Calculated properties

| Formula | Method | Unit-cell volume (Z = 4) [Å³] |
|---|---|---|
| rocksalt ZrC | HSE06+D3 | 100.2 |